Within r2SCAN+rVV10, ZnAl2Te2Se2 [C2] is found to have a vibrational free energy F_vib at T = 50 K of 32 meV atom⁻¹, a vibrational free energy F_vib at T = 100 K of 27 meV atom⁻¹, a vibrational free energy F_vib at T = 200 K of 6 meV atom⁻¹, a vibrational free energy F_vib at T = 298 K of -25 meV atom⁻¹, a vibrational free energy F_vib at T = 600 K of -164 meV atom⁻¹ and a vibrational free energy F_vib at T = 1000 K of -407 meV atom⁻¹.

Within r²SCAN, NiB [No. 63] is found to have a vibrational free energy F_vib at T = 50 K of 72 meV atom⁻¹, a vibrational free energy F_vib at T = 100 K of 71 meV atom⁻¹, a vibrational free energy F_vib at T = 200 K of 64 meV atom⁻¹, a vibrational free energy F_vib at T = 298 K of 49 meV atom⁻¹, a vibrational free energy F_vib at T = 600 K of -29 meV atom⁻¹ and a vibrational free energy F_vib at T = 1000 K of -188 meV atom⁻¹.

Within r²SCAN, YAu₂ [No. 139] is found to have a vibrational free energy F_vib at T = 50 K of 17 meV atom⁻¹, a vibrational free energy F_vib at T = 100 K of 9 meV atom⁻¹, a vibrational free energy F_vib at T = 200 K of -22 meV atom⁻¹, a vibrational free energy F_vib at T = 298 K of -64 meV atom⁻¹, a vibrational free energy F_vib at T = 600 K of -240 meV atom⁻¹ and a vibrational free energy F_vib at T = 1000 K of -532 meV atom⁻¹.

Within r²SCAN, Zr₉S₂ [No. 141] is found to have a vibrational free energy F_vib at T = 50 K of 31 meV atom⁻¹, a vibrational free energy F_vib at T = 100 K of 28 meV atom⁻¹, a vibrational free energy F_vib at T = 200 K of 10 meV atom⁻¹, a vibrational free energy F_vib at T = 298 K of -20 meV atom⁻¹, a vibrational free energy F_vib at T = 600 K of -152 meV atom⁻¹ and a vibrational free energy F_vib at T = 1000 K of -386 meV atom⁻¹.

Within r²SCAN, RbAu(SeO4)2 [C2/m] is found to have a vibrational free energy F_vib at T = 50 K of 68 meV atom⁻¹, a vibrational free energy F_vib at T = 100 K of 65 meV atom⁻¹, a vibrational free energy F_vib at T = 200 K of 50 meV atom⁻¹, a vibrational free energy F_vib at T = 298 K of 29 meV atom⁻¹, a vibrational free energy F_vib at T = 600 K of -74 meV atom⁻¹ and a vibrational free energy F_vib at T = 1000 K of -263 meV atom⁻¹.

Within r²SCAN, Na2CaP2O7 [P-1] is found to have a vibrational free energy F_vib at T = 50 K of 83 meV atom⁻¹, a vibrational free energy F_vib at T = 100 K of 81 meV atom⁻¹, a vibrational free energy F_vib at T = 200 K of 71 meV atom⁻¹, a vibrational free energy F_vib at T = 298 K of 55 meV atom⁻¹, a vibrational free energy F_vib at T = 600 K of -29 meV atom⁻¹ and a vibrational free energy F_vib at T = 1000 K of -192 meV atom⁻¹.

Within r2SCAN+U, MnPtF₆ [No. 148] is found to have a vibrational free energy F_vib at T = 50 K of 53 meV atom⁻¹, a vibrational free energy F_vib at T = 100 K of 51 meV atom⁻¹, a vibrational free energy F_vib at T = 200 K of 38 meV atom⁻¹, a vibrational free energy F_vib at T = 298 K of 16 meV atom⁻¹, a vibrational free energy F_vib at T = 600 K of -89 meV atom⁻¹ and a vibrational free energy F_vib at T = 1000 K of -284 meV atom⁻¹.

Within r²SCAN, Al4SiC4 [P63mc] is found to have a vibrational free energy F_vib at T = 50 K of 93 meV atom⁻¹, a vibrational free energy F_vib at T = 100 K of 93 meV atom⁻¹, a vibrational free energy F_vib at T = 200 K of 89 meV atom⁻¹, a vibrational free energy F_vib at T = 298 K of 80 meV atom⁻¹, a vibrational free energy F_vib at T = 600 K of 21 meV atom⁻¹ and a vibrational free energy F_vib at T = 1000 K of -108 meV atom⁻¹.

Ba₂Sr(BO₃)₂ [No. 166] was studied in r²SCAN, where its vibrational free energy F_vib at T = 50 K equals 79 meV atom⁻¹, its vibrational free energy F_vib at T = 100 K equals 77 meV atom⁻¹, its vibrational free energy F_vib at T = 200 K equals 64 meV atom⁻¹, its vibrational free energy F_vib at T = 298 K equals 45 meV atom⁻¹, its vibrational free energy F_vib at T = 600 K equals -50 meV atom⁻¹ and its vibrational free energy F_vib at T = 1000 K equals -228 meV atom⁻¹.

Pt₂In₃ [No. 164] was studied in r²SCAN, where its vibrational free energy F_vib at T = 50 K equals 19 meV atom⁻¹, its vibrational free energy F_vib at T = 100 K equals 12 meV atom⁻¹, its vibrational free energy F_vib at T = 200 K equals -16 meV atom⁻¹, its vibrational free energy F_vib at T = 298 K equals -55 meV atom⁻¹, its vibrational free energy F_vib at T = 600 K equals -221 meV atom⁻¹ and its vibrational free energy F_vib at T = 1000 K equals -501 meV atom⁻¹.

Within r²SCAN, Cs₂H₂P₂O₇ [No. 15] is found to have a vibrational free energy F_vib at T = 50 K of 113 meV atom⁻¹, a vibrational free energy F_vib at T = 100 K of 109 meV atom⁻¹, a vibrational free energy F_vib at T = 200 K of 96 meV atom⁻¹, a vibrational free energy F_vib at T = 298 K of 76 meV atom⁻¹, a vibrational free energy F_vib at T = 600 K of -14 meV atom⁻¹ and a vibrational free energy F_vib at T = 1000 K of -180 meV atom⁻¹.

Sr₂Cu(BO₃)₂ [No. 12] was studied in r²SCAN, where its vibrational free energy F_vib at T = 50 K equals 86 meV atom⁻¹, its vibrational free energy F_vib at T = 100 K equals 84 meV atom⁻¹, its vibrational free energy F_vib at T = 200 K equals 75 meV atom⁻¹, its vibrational free energy F_vib at T = 298 K equals 58 meV atom⁻¹, its vibrational free energy F_vib at T = 600 K equals -25 meV atom⁻¹ and its vibrational free energy F_vib at T = 1000 K equals -187 meV atom⁻¹.